DFT results

We ran r2SCAN+U on Na2Mn3Cl8 (R-3m) (at 300 K) and found that its lattice thermal conductivity within one 100 nm grain (a) is 1.4 W/(m K), its lattice thermal conductivity within one 100 nm grain (b) is 1.4 W/(m K) and its lattice thermal conductivity within one 100 nm grain (c) is 0.93 W/(m K).